DFT (r2SCAN) run on Fr4Na4Te3Se [I4mm, #107], +3% uniaxial strain along [110] finished: softest optical mode frequency at q = 0 (negative if unstable) = 26.76 cm^-1
DFT (r2SCAN) run on Y4O4Se3 [Amm2] finished: largest longitudinal component of the piezoelectric stress tensor in any direction = 1.00 C/m², absolute hydrostatic piezoelectric constant dh = 0.3 pC/N, largest longitudinal piezoelectric voltage constant = 179 mV m/N, max. coupling kt² = 3.0 %, square of the largest thickness-shear coupling factor k = 36.6 %, highest e31,f under substrate clamping = 2.72 C/m²
hybrid DFT (HSE06) run on Rb2NaCoH6 [P-3m1, #164] (remark: doubtful: it includes the strain energy of another functional's geometry) finished: formation enthalpy = -0.27 eV per atom
DFT (r2SCAN) run on lead phosphate [C2/c, #15] finished: ratio of bulk to shear moduli (K/G) = 1.89, longitudinal sound velocity = 3.26 km/s, shear wave velocity = 1.82 km/s, average sound velocity = 2.03 km/s, θ_Debye = 243 K, κph,min = 0.62 W/(m·K)
DFT (r2SCAN) run on Ba2Mg2Pd [C2/c, #15] finished: EFG tensor eigenvalue Vzz for Ba = -5.28 ×10²¹ V/m², EFG asymmetry parameter η at the Ba site = 0.99, magnitude of CQ(Ba) = 30.1 MHz, highest NQR transition frequency for Ba = 17.4 MHz, EFG tensor eigenvalue Vzz for Mg = 1.09 ×10²¹ V/m², EFG asymmetry parameter η at the Mg site = 0.67
hybrid DFT (HSE06) run on Fr2SCl6 [Fm-3m, #225] finished: theoretical band gap Eg = 3.03 eV
DFT (r2SCAN) run on Sr2ScCrAsO3 [P4/nmm, #129] finished: magnitude of CQ(Cr) = 5.29 MHz, highest NQR transition frequency for Cr = 2.65 MHz, EFG tensor eigenvalue Vzz for As = -1.67 ×10²¹ V/m², EFG asymmetry parameter η at the As site = 0.00, magnitude of CQ(As) = 12.5 MHz, highest NQR transition frequency for As = 6.27 MHz
DFT (r2SCAN) run on Rh5SnGe [P4/mmm, #123] finished: interband ε2 at 0.5 eV = 94, interband ε2 at 0.75 eV = 71, interband ε2 at 1 eV = 46, interband ε2 at 1.25 eV = 39, interband ε2 at 1.5 eV = 28, interband ε2 at 2 eV = 21